Calculated properties

r2SCAN + SOC run on AgC5O3NH4S [C2, #5], electron carriers finished: Seebeck coefficient at 900 K (doping 1e+18 per cm³) = -798 μV/K, Seebeck coefficient at 900 K (doping 1e+19 per cm³) = -599 μV/K, Seebeck coefficient at 900 K (doping 1e+20 per cm³) = -400 μV/K, Seebeck coefficient at 900 K (doping 1e+21 per cm³) = -199 μV/K
r2SCAN + SOC run on Ge1 O6 Se2 [P2_1/c, #14], electron carriers finished: Seebeck coefficient at 900 K (doping 1e+18 per cm³) = -654 μV/K, Seebeck coefficient at 900 K (doping 1e+19 per cm³) = -456 μV/K, Seebeck coefficient at 900 K (doping 1e+20 per cm³) = -264 μV/K, Seebeck coefficient at 900 K (doping 1e+21 per cm³) = -112 μV/K
r2SCAN + SOC run on LaBiF6 [Amm2], electrons finished: Seebeck coefficient at 900 K (doping 1e+18 per cm³) = -736 μV/K, Seebeck coefficient at 900 K (doping 1e+19 per cm³) = -537 μV/K, Seebeck coefficient at 900 K (doping 1e+20 per cm³) = -340 μV/K, Seebeck coefficient at 900 K (doping 1e+21 per cm³) = -158 μV/K
HSE06 + SOC run on calcio-olivine (calcium orthosilicate), electron carriers finished: Seebeck coefficient at 900 K (doping 1e+18 per cm³) = -562 μV/K, Seebeck coefficient at 900 K (doping 1e+19 per cm³) = -365 μV/K, Seebeck coefficient at 900 K (doping 1e+20 per cm³) = -180 μV/K
r2SCAN + SOC run on P2 S6 Sn1 [R3, #146], electron carriers finished: Seebeck coefficient at 900 K (doping 1e+18 per cm³) = -702 μV/K, Seebeck coefficient at 900 K (doping 1e+19 per cm³) = -505 μV/K, Seebeck coefficient at 900 K (doping 1e+20 per cm³) = -312 μV/K, Seebeck coefficient at 900 K (doping 1e+21 per cm³) = -135 μV/K
r2SCAN + SOC run on Ag1 F10 P1 Xe2 [I4/mcm, #140], hole carriers finished: Seebeck coefficient at 900 K (doping 1e+18 per cm³) = 716 μV/K, Seebeck coefficient at 900 K (doping 1e+19 per cm³) = 518 μV/K, Seebeck coefficient at 900 K (doping 1e+20 per cm³) = 320 μV/K, Seebeck coefficient at 900 K (doping 1e+21 per cm³) = 127 μV/K
r2SCAN + SOC run on Ba1 Ca6 O17 V4 [R-3m, #166], hole carriers (remark: The holes are so heavy that they may hop rather than move in bands, which the calculation assumes) finished: Seebeck coefficient at 900 K (doping 1e+18 per cm³) = 794 μV/K, Seebeck coefficient at 900 K (doping 1e+19 per cm³) = 595 μV/K, Seebeck coefficient at 900 K (doping 1e+20 per cm³) = 396 μV/K, Seebeck coefficient at 900 K (doping 1e+21 per cm³) = 192 μV/K
r2SCAN + SOC run on AgInSe2 (AISe) [R-3m, #166], electron carriers (remark: The undoped crystal's own electrons and holes change the coefficient by 10 μV/K or more up to 10²⁰ per cm³ at 300 K, up to 10²⁰ at 600 K and up to 10²⁰ at 900 K, and the second set's often at heavier doping and lower temperature too. Those values, of which some even have their sign reversed, hang on the overlap, and on giving electrons and holes the same relaxation time. r2SCAN can close a real gap. HSE06 gives these bands a gap of 0.15 eV) finished: Seebeck coefficient at 900 K (doping 1e+18 per cm³) = 34 μV/K, Seebeck coefficient at 900 K (doping 1e+19 per cm³) = 33 μV/K, Seebeck coefficient at 900 K (doping 1e+20 per cm³) = 18 μV/K, Seebeck coefficient at 900 K (doping 1e+21 per cm³) = -53 μV/K
r2SCAN + SOC run on Cd1 Te2 Zn1 [Cm, #8], electron carriers finished: Seebeck coefficient at 900 K (doping 1e+18 per cm³) = -354 μV/K, Seebeck coefficient at 900 K (doping 1e+19 per cm³) = -174 μV/K, Seebeck coefficient at 900 K (doping 1e+20 per cm³) = -80 μV/K
r2SCAN+U + SOC run on Co1 In1 O6 Te1 [P312, #149], electron carriers finished: Seebeck coefficient at 900 K (doping 1e+18 per cm³) = -502 μV/K, Seebeck coefficient at 900 K (doping 1e+19 per cm³) = -307 μV/K, Seebeck coefficient at 900 K (doping 1e+20 per cm³) = -138 μV/K, Seebeck coefficient at 900 K (doping 1e+21 per cm³) = -81 μV/K
r2SCAN + SOC run on wurtz-stannite Ag2ZnSiS4, hole carriers finished: Seebeck coefficient at 900 K (doping 1e+18 per cm³) = 719 μV/K, Seebeck coefficient at 900 K (doping 1e+19 per cm³) = 521 μV/K, Seebeck coefficient at 900 K (doping 1e+20 per cm³) = 325 μV/K, Seebeck coefficient at 900 K (doping 1e+21 per cm³) = 142 μV/K
HSE06 + SOC run on Ga2 O4 Sn1 [Ama2, #40], electron carriers finished: Seebeck coefficient at 900 K (doping 1e+18 per cm³) = -739 μV/K, Seebeck coefficient at 900 K (doping 1e+19 per cm³) = -541 μV/K, Seebeck coefficient at 900 K (doping 1e+20 per cm³) = -344 μV/K, Seebeck coefficient at 900 K (doping 1e+21 per cm³) = -156 μV/K
HSE06 + SOC run on Cu1 Ga1 Se1 Te1 [Cc, #9], electron carriers finished: Seebeck coefficient at 900 K (doping 1e+18 per cm³) = -409 μV/K, Seebeck coefficient at 900 K (doping 1e+19 per cm³) = -235 μV/K, Seebeck coefficient at 900 K (doping 1e+20 per cm³) = -150 μV/K
r2SCAN + SOC run on TeSe2 [R-3m], electrons (remark: The undoped crystal's own electrons and holes change the coefficient by 10 μV/K or more up to 10¹⁸ per cm³ at 300 K, up to 10¹⁹ at 600 K and up to 10¹⁹ at 900 K, and the second set's often at heavier doping and lower temperature too. Those values hang on the gap, and on giving electrons and holes the same relaxation time. r2SCAN usually makes a gap too narrow. HSE06 gives these bands a gap of 0.21 eV) finished: Seebeck coefficient at 900 K (doping 1e+18 per cm³) = -22 μV/K, Seebeck coefficient at 900 K (doping 1e+19 per cm³) = -54 μV/K, Seebeck coefficient at 900 K (doping 1e+20 per cm³) = -117 μV/K
r2SCAN + SOC run on BeSnSb2 [I-42d], holes (remark: The undoped crystal's own electrons and holes change the coefficient by 10 μV/K or more up to 10¹⁹ per cm³ at 300 K, up to 10¹⁹ at 600 K and up to 10²⁰ at 900 K, and the second set's often at heavier doping and lower temperature too. Those values hang on the gap, and on giving electrons and holes the same relaxation time. r2SCAN usually makes a gap too narrow. HSE06 gives these bands a gap of 0.37 eV) finished: Seebeck coefficient at 900 K (doping 1e+18 per cm³) = 11 μV/K, Seebeck coefficient at 900 K (doping 1e+19 per cm³) = 46 μV/K, Seebeck coefficient at 900 K (doping 1e+20 per cm³) = 150 μV/K
r2SCAN + SOC run on HfZrO4 [I41/a], electrons finished: Seebeck coefficient at 900 K (doping 1e+18 per cm³) = -746 μV/K, Seebeck coefficient at 900 K (doping 1e+19 per cm³) = -548 μV/K, Seebeck coefficient at 900 K (doping 1e+20 per cm³) = -356 μV/K, Seebeck coefficient at 900 K (doping 1e+21 per cm³) = -192 μV/K
r2SCAN + SOC run on Mg3 O4 Zn1 [Pm-3m, #221], hole carriers finished: Seebeck coefficient at 900 K (doping 1e+18 per cm³) = 780 μV/K, Seebeck coefficient at 900 K (doping 1e+19 per cm³) = 581 μV/K, Seebeck coefficient at 900 K (doping 1e+20 per cm³) = 383 μV/K, Seebeck coefficient at 900 K (doping 1e+21 per cm³) = 185 μV/K
r2SCAN + SOC run on Bi1 Cu1 Mo2 O8 [P1, #1], hole carriers (remark: The undoped crystal's own electrons and holes change the coefficient by 10 μV/K or more up to 10¹⁸ per cm³ at 600 K and up to 10²⁰ at 900 K, and the second set's often at heavier doping and lower temperature too. Those values, of which some even have their sign reversed, hang on the gap, and on giving electrons and holes the same relaxation time. r2SCAN usually makes a gap too narrow. HSE06 gives these bands a gap of 1.65 eV; The holes are so heavy that they may hop rather than move in bands, which the calculation assumes) finished: Seebeck coefficient at 900 K (doping 1e+18 per cm³) = -319 μV/K, Seebeck coefficient at 900 K (doping 1e+19 per cm³) = 41 μV/K, Seebeck coefficient at 900 K (doping 1e+20 per cm³) = 380 μV/K, Seebeck coefficient at 900 K (doping 1e+21 per cm³) = 192 μV/K
HSE06 + SOC run on Ba1 Ga2 O14 P4 [P-1, #2], electron carriers finished: Seebeck coefficient at 900 K (doping 1e+18 per cm³) = -552 μV/K, Seebeck coefficient at 900 K (doping 1e+19 per cm³) = -356 μV/K, Seebeck coefficient at 900 K (doping 1e+20 per cm³) = -171 μV/K
HSE06 + SOC run on Cl3 Cs1 Pd1 [Ibam, #72], hole carriers (remark: The holes are so heavy that they may hop rather than move in bands, which the calculation assumes) finished: Seebeck coefficient at 900 K (doping 1e+18 per cm³) = 812 μV/K, Seebeck coefficient at 900 K (doping 1e+19 per cm³) = 614 μV/K, Seebeck coefficient at 900 K (doping 1e+20 per cm³) = 416 μV/K, Seebeck coefficient at 900 K (doping 1e+21 per cm³) = 219 μV/K
HSE06 + SOC run on Al1 As1 S1 Zn1 [R3m, #160], hole carriers finished: Seebeck coefficient at 900 K (doping 1e+18 per cm³) = 632 μV/K, Seebeck coefficient at 900 K (doping 1e+19 per cm³) = 436 μV/K, Seebeck coefficient at 900 K (doping 1e+20 per cm³) = 253 μV/K, Seebeck coefficient at 900 K (doping 1e+21 per cm³) = 108 μV/K
r2SCAN + SOC run on Cu4 In1 Sc1 [F-43m, #216], electron carriers (remark: The undoped crystal's own electrons and holes change the coefficient by 10 μV/K or more up to 10²⁰ per cm³ at 300 K, up to 10²⁰ at 600 K and up to 10²⁰ at 900 K, and the second set's often at heavier doping and lower temperature too. Those values, of which some even have their sign reversed, hang on the overlap, and on giving electrons and holes the same relaxation time. r2SCAN can close a real gap. HSE06 gives these bands no gap) finished: Seebeck coefficient at 900 K (doping 1e+18 per cm³) = 20 μV/K, Seebeck coefficient at 900 K (doping 1e+19 per cm³) = 18 μV/K, Seebeck coefficient at 900 K (doping 1e+20 per cm³) = 5 μV/K, Seebeck coefficient at 900 K (doping 1e+21 per cm³) = -64 μV/K
HSE06 run on In1 Mg1 Sm1 [P-62m, #189], hole carriers finished: Seebeck coefficient at 900 K (doping 1e+18 per cm³) = -21 μV/K, Seebeck coefficient at 900 K (doping 1e+19 per cm³) = -20 μV/K, Seebeck coefficient at 900 K (doping 1e+20 per cm³) = -17 μV/K, Seebeck coefficient at 900 K (doping 1e+21 per cm³) = 40 μV/K
HSE06 + SOC run on As1 Ba1 F7 [P-1, #2], hole carriers finished: Seebeck coefficient at 900 K (doping 1e+18 per cm³) = 755 μV/K, Seebeck coefficient at 900 K (doping 1e+19 per cm³) = 556 μV/K, Seebeck coefficient at 900 K (doping 1e+20 per cm³) = 357 μV/K, Seebeck coefficient at 900 K (doping 1e+21 per cm³) = 153 μV/K